{"formula": "AgCu2Al", "sg": "Ama2, orthorhombic", "xc": "r2SCAN meta-GGA", "formation energy [eV per atom]": -0.07}